{"compound": "VO(PO₄)", "space_group": "C2/m, monoclinic", "method": "r²SCAN + SOC", "valence-band spin splitting [meV]": 0.00, "spin-splitting parameter α of the valence band [eV Å]": 0.00, "spin-orbit-induced spin splitting in the conduction band [meV]": 0.00, "linear spin-splitting coefficient of the conduction band [eV Å]": 0.00}
{"compound": "Sc₃InAl₂", "space_group": "P4/mmm, tetragonal", "method": "r2SCAN", "volume-specific absorption cross-section σ_abs/V of a small sphere in H₂O (400–700 nm) [μm²/μm³]": 16, "volume-specific absorption cross-section σ_abs/V of a small sphere in H₂O (700–1350 nm) [μm²/μm³]": 6.6}
{"compound": "AlClF₄", "space_group": "P2₁/c, monoclinic", "method": "r2SCAN", "bulk modulus [GPa]": 37}
{"compound": "BN", "space_group": "F4̄3m, cubic", "system": "(Mg_B–Hᵢ) defect complex", "method": "HSE06", "E_bind for Fermi level at the valence band maximum (energy cost of separating the pair) [eV]": 1.14, "E_bind for Fermi level in the middle of the gap (energy cost of separating the pair) [eV]": 1.82, "E_bind for Fermi level at the conduction band minimum (energy cost of separating the pair) [eV]": 0.12, "E_bind for neutral defects (energy cost of separating the pair) [eV]": 5.12}
{"compound": "MgZnSe2", "space_group": "R3m", "system": "at 6 GPa", "method": "PBEsol", "V/N [Å^3/atom]": 22.2}
{"compound": "Ag₄InSnSb₂", "space_group": "P4̄m2, tetragonal", "method": "PBEsol", "V/N [Å^3/atom]": 21.1}
{"compound": "NbSn", "space_group": "P2₁3, cubic", "method": "r2SCAN", "bulk modulus [GPa]": 141}
{"compound": "Ca5GeSe6", "space_group": "C2/m", "method": "r²SCAN+rVV10", "nearest-neighbour bond length d(Ge–Se) [Å]": 2.89, "nearest-neighbour bond length d(Ca–Se) [Å]": 2.93}
{"compound": "GaSbSe₂Te", "space_group": "P3m1, trigonal", "method": "r²SCAN+D3(BJ)", "calculated energy gap [eV]": 0.00}
{"compound": "Ti₆ZnC", "space_group": "R3̄, rhombohedral", "method": "r2SCAN", "Vzz at the Ti nucleus [×10²¹ V/m²]": -5.03, "η of the EFG at Ti": 0.18, "abs(CQ) for Ti [MHz]": 30.0, "max. NQR freq. (Ti) [MHz]": 6.42, "Vzz at the Zn nucleus [×10²¹ V/m²]": 0.45, "η of the EFG at Zn": 0.00}
{"compound": "Cu₃Ta₇O₁₉", "space_group": "P6₃/m, hexagonal", "system": "XPS Ta 4f7/2 signal", "method": "HSE06", "core-level-to-VBM binding energy difference [eV]": 24.64}
{"compound": "ZrVO4", "space_group": "C2/c", "system": "(010) surface", "method": "r2SCAN", "surface energy [J/m²]": 0.88}
{"compound": "ReGaSi", "space_group": "P4/nmm, tetragonal", "system": "negative charge carriers (e⁻)", "method": "r²SCAN + SOC", "remark": "The undoped crystal's own electrons and holes change the coefficient by 10 μV/K or more up to 10¹⁸ per cm³ at 300 K, up to 10¹⁹ at 600 K and up to 10²⁰ at 900 K, and the second set's often at heavier doping and lower temperature too. Those values hang on the gap, and on giving electrons and holes the same relaxation time. HSE06 gives these bands a gap of 0.63 eV", "S at carrier concentration 1e+19 cm⁻³ and T = 600 K [μV K⁻¹]": -233, "S at carrier concentration 1e+20 cm⁻³ and T = 600 K [μV K⁻¹]": -258, "S at carrier concentration 1e+21 cm⁻³ and T = 600 K [μV K⁻¹]": -102}
{"compound": "MgCdO2", "space_group": "I-42d", "method": "r2SCAN", "Vzz at the O nucleus [×10²¹ V/m²]": -3.77, "η of the EFG at O": 0.38, "abs(CQ) for O [MHz]": 2.33, "max. NQR freq. (O) [MHz]": 0.682}
{"compound": "Sr2PtAlO6", "space_group": "P-1", "method": "r2SCAN", "Im ε_inter at ħω = 0.5 eV": 1.0, "Im ε_inter at ħω = 0.75 eV": 0.40, "Im ε_inter at ħω = 1 eV": 0.19, "Im ε_inter at ħω = 1.25 eV": 0.17, "Im ε_inter at ħω = 1.5 eV": 0.11, "Im ε_inter at ħω = 2 eV": 0.52}
{"compound": "LiRhS2", "space_group": "P-3m1", "system": "at 300 K", "method": "r2SCAN", "κL,a [W/m-K]": 15, "lattice thermal conductivity κl in the b direction [W/m-K]": 15, "κL,c [W/m-K]": 1.8}
{"compound": "NiSiF₆", "space_group": "R3̄, rhombohedral", "method": "r²SCAN+U", "elastic constant C15 [GPa]": -15.5}
{"compound": "LuAlO₃", "space_group": "Imma, orthorhombic", "system": "Ge_Al center, 1 in every 8 substituted", "method": "r2SCAN", "cell length a [Å]": 5.206, "b [Å]": 7.342, "lattice constant c [Å]": 5.223, "average bond length at the dopant site (6 nearest neighbors) [Å]": 1.881, "volumetric strain based on volume per atom [%]": 0.628}
{"compound": "PrCuSb2", "space_group": "P4/nmm", "method": "r2SCAN", "mean Bader charge on praseodymium atoms [e]": 1.53, "mean Bader charge on copper atoms [e]": -0.08, "mean Bader charge on antimony atoms [e]": -0.73}
{"compound": "Ca₆HfO₈", "space_group": "Fm3̄m, cubic", "system": "Hᵢ center, at the defect's most favorable μ limit", "method": "r²SCAN with HSE06 band edges", "defect formation energy with EF halfway between the VBM and CBM [eV]": 0.92}
{"compound": "CeZnN₂", "space_group": "R3̄m, rhombohedral", "method": "r2SCAN", "V/N [Å^3/atom]": 17.0}
{"compound": "In₃TaO₇", "space_group": "P1̄, triclinic", "method": "r2SCAN", "elastic constant C44 [GPa]": 55.8, "elastic constant C55 [GPa]": 77.4, "elastic constant C66 [GPa]": 66.7, "elastic constant C14 [GPa]": 6.5, "elastic constant C15 [GPa]": 15.5, "elastic constant C16 [GPa]": 20.2}
{"compound": "GeSSe (89.6% Se)", "space_group": "Pnma, orthorhombic", "system": "random solid solution", "method": "HSE06", "calculated electronic band gap Eg with SOC included [eV]": 1.38, "calculated band gap bowing parameter [eV]": -0.04}
{"compound": "Mg₃ZnGa₂", "space_group": "Ibam, orthorhombic", "method": "r2SCAN", "Vzz at the Zn nucleus [×10²¹ V/m²]": 1.46, "η of the EFG at Zn": 0.43, "abs(CQ) for Zn [MHz]": 4.32, "max. NQR freq. (Zn) [MHz]": 1.25, "Vzz at the Ga nucleus [×10²¹ V/m²]": -4.72, "η of the EFG at Ga": 0.15}
{"compound": "AuSiP", "space_group": "R3m, rhombohedral", "method": "r2SCAN", "remark": "signs depend on the cell's orientation", "e15 coefficient [C m⁻²]": -0.03, "e22 coefficient [C m⁻²]": 0.09, "e31 coefficient [C m⁻²]": -0.05, "e33 coefficient [C m⁻²]": 0.17}
{"compound": "KFe(CO)₃(CN)₃", "space_group": "R3̄, rhombohedral", "method": "r²SCAN+rVV10", "mh* (ab plane) [m_e]": 22, "c-axis hole mass mh,c [m_e]": 36}
{"compound": "Na₂NpF₆", "space_group": "C2, monoclinic", "method": "HSE06", "calculated minimum vertical gap between the valence and conduction bands [eV]": 4.08}
{"compound": "ZnInGaO₄", "space_group": "R3m, rhombohedral", "system": "Gd_Zn center", "method": "HSE06", "remark": "further charges may be stable; 4f levels left out", "trap level Et − Ev (+1/0) [eV]": 3.00, "trap depth Ec − Et (+1/0) [eV]": 0.03}
{"compound": "Sr₄SSe₃", "space_group": "Pmmm, orthorhombic", "method": "PET-MAD-S 1.6+D3(BJ) (machine-learned potential)", "remark": "without LO-TO splitting", "top zone-centre optical mode [1/cm]": 219}
{"compound": "KNaVSe₃", "space_group": "C2/c, monoclinic", "method": "r²SCAN+rVV10", "total magnetic moment per atom [μB/atom]": 0.17}
{"compound": "InTi3N2", "space_group": "P63/mmc", "method": "r2SCAN", "V/N [Å^3/atom]": 12.7}
{"compound": "ReFe₄Co₄Ni", "space_group": "P4mm, tetragonal", "method": "OFR2", "DOS within ~0.2 eV of EF [states/eV per atom]": 0.831, "spin polarization P close to the Fermi level [%]": -49.33, "largest local spin magnetic moment μ_spin [μ_B]": 2.813}